Simulation summary

With r2SCAN, we obtain for BaSrAg2Se2F2 (No. 99) (300 K) a frequency at 50% cumulative lattice thermal conductivity for 100 nm grains of 70 cm⁻¹ and a frequency at 90% cumulative lattice thermal conductivity for 100 nm grains of 251 cm⁻¹.
With r2SCAN+rVV10, we obtain for AgScZrSe4 (No. 74) (300 K) a frequency at 50% cumulative lattice thermal conductivity for 100 nm grains of 37 cm⁻¹ and a frequency at 90% cumulative lattice thermal conductivity for 100 nm grains of 180 cm⁻¹.
With r2SCAN, we obtain for orthorhombic barium silicide (600 K) a frequency at 50% cumulative lattice thermal conductivity for 100 nm grains of 37 cm⁻¹ and a frequency at 90% cumulative lattice thermal conductivity for 100 nm grains of 82 cm⁻¹.
Calculations on Ra3TiS5 (No. 140) (300 K) with r2SCAN+rVV10 yield a frequency at 50% cumulative lattice thermal conductivity for 100 nm grains of 35 cm⁻¹ and a frequency at 90% cumulative lattice thermal conductivity for 100 nm grains of 168 cm⁻¹.
With r2SCAN, we obtain for Ca2PN3 (Cmce) (at 300 K) a frequency at 50% cumulative lattice thermal conductivity for 100 nm grains of 114 cm⁻¹ and a frequency at 90% cumulative lattice thermal conductivity for 100 nm grains of 357 cm⁻¹.
With r2SCAN, we obtain for Na5OsO6 (No. 12) (300 K) a frequency at 50% cumulative lattice thermal conductivity for 100 nm grains of 89 cm⁻¹ and a frequency at 90% cumulative lattice thermal conductivity for 100 nm grains of 523 cm⁻¹.
With r2SCAN, we obtain for melilite-type Dy2Be2GeO7 (300 K) a frequency at 50% cumulative lattice thermal conductivity for 100 nm grains of 68 cm⁻¹ and a frequency at 90% cumulative lattice thermal conductivity for 100 nm grains of 301 cm⁻¹.
With r2SCAN+rVV10, we obtain for GeO (germanous oxide) (No. 31) (600 K) a frequency at 50% cumulative lattice thermal conductivity for 100 nm grains of 77 cm⁻¹ and a frequency at 90% cumulative lattice thermal conductivity for 100 nm grains of 226 cm⁻¹.